First-principles data

Crystal & Space group & Case & Functional & Direction-averaged κ$_{L}$ for 20 nm grains at room temperature from the phonon BTE with an MLIP [W/m·K] \\
\hline
beryllium monosulfide & #216 & temperature: 300, grain: 20 & Boltzmann equation in PET-MAD, on a structure that the potential relaxed and DFT didn't & 21.82 \\